DFT results

NiPd2Zn (I4/mmm, No. 139) by r2SCAN meta-GGA => Bader partial charge averaged over Ni sites 0.25 e, Bader partial charge averaged over Pd sites -0.37 e, Bader partial charge averaged over Zn sites 0.50 e
Pd7AuGe2 (I4/mmm, No. 139) by r2SCAN meta-GGA => Bader partial charge averaged over Pd sites -0.13 e, Bader partial charge averaged over Au sites -0.19 e, Bader partial charge averaged over Ge sites 0.56 e
C36H36N2Si2 (P-1, No. 2) by r2SCAN+rVV10 => Bader partial charge averaged over N sites -1.30 e, Bader partial charge averaged over Si sites 2.97 e, Bader partial charge averaged over C sites -0.15 e
HfZr12Al3 (P4/mmm, No. 123) by r2SCAN meta-GGA => Bader partial charge averaged over Hf sites -0.38 e, Bader partial charge averaged over Zr sites 0.35 e, Bader partial charge averaged over Al sites -1.27 e